Within DFT-r2SCAN, the complex formed by a Ga atom occupying a Zr lattice site and a Sr atom occupying a Zr lattice site (Ga_Zr–Sr_Zr) in baddeleyite (O2Zr) is found to have a metastable E(3-/2-) - E_VBM of 1.17 eV.
The complex formed by an Al atom occupying a Zr lattice site and a La atom occupying a Zr lattice site (Al_Zr–La_Zr) in HfO4Zr (space group Pc) (ordered alloy) was studied in DFT-r2SCAN (remark: the host may rearrange around Al_Zr–La_Zr(0)), where its metastable E(-/0) - E_VBM equals 0.87 eV.
Within DFT-HSE06, the complex formed by a C atom occupying an O lattice site and a Zr atom occupying an Al lattice site (C_O–Zr_Al) in alpha-Al2O3 (remark: C_O–Zr_Al(+7) has rearranged away from the named sites; C_O–Zr_Al(+7) may not be converged; the host may rearrange around C_O–Zr_Al(+7)) is found to have a metastable E(6+/7+) - E_VBM of 1.06 eV and a metastable E_CBM - E(6+/7+) of 7.04 eV.
Mg on Hf's site next to interstitial Cu in monoclinic HfO2 (space group P21/c) was studied in DFT-r2SCAN, where its metastable E(2-/-) - E_VBM equals 4.70 eV and its metastable E(3-/2-) - E_VBM equals 4.24 eV.
Within DFT-HSE06, the complex formed by a P atom occupying a Si lattice site and H at an interstitial site (P_Si–H_i) in hafnon (HfO4Si) is found to have a metastable E(+/2+) - E_VBM of 5.88 eV, a metastable E_CBM - E(+/2+) of 1.36 eV, a metastable E(0/+) - E_VBM of 2.59 eV, a metastable E_CBM - E(0/+) of 4.65 eV, a metastable E(-/0) - E_VBM of 6.59 eV and a metastable E_CBM - E(-/0) of 0.65 eV.